Calculated properties

We ran r2SCAN meta-GGA on Pt9Zr2Mg (P4/mmm, no. 123) and found that its volume is 15.9 Å³/atom.